Calculations on H(i) in Ga4Sb3As [No. 121] with r²SCAN+rVV10, against HSE06's band edges yield a deepest defect level measured from the nearest band edge of 0.43 eV, a donor ionization energy ΔED from the conduction band edge of 0.43 eV, an acceptor ionisation energy (EA − EV) of 0.45 eV and a defect formation energy of interstitial hydrogen in the +1 charge state for EF at the top of the valence band of 1.67 eV.
With r²SCAN, against HSE06's band edges, we obtain for Si(V) in V2BiLaO8 [No. 119] a deepest defect level measured from the nearest band edge of 1.05 eV, an acceptor ionisation energy (EA − EV) of 1.05 eV, a classical capture barrier of 0.67 eV and a peak position of the acceptor luminescence band of 1.97 eV.
With r²SCAN, against HSE06's band edges, we obtain for Ag(i) in Ga2MgGeN4 [No. 121] a deepest defect level measured from the nearest band edge of 0.74 eV.
Calculations on H(i) in Be3Ge2SiAs6 [No. 33] with r²SCAN+rVV10, against HSE06's band edges yield a deepest defect level measured from the nearest band edge of 0.36 eV, a donor ionization energy ΔED from the conduction band edge of 0.86 eV, an acceptor ionisation energy (EA − EV) of 0.36 eV and a defect formation energy of interstitial hydrogen in the +1 charge state for EF at the top of the valence band of 1.66 eV.
With r²SCAN, against HSE06's band edges, we obtain for Y(V) in ilmenite-type VCuO3 [No. 148] a deepest defect level measured from the nearest band edge of 0.27 eV.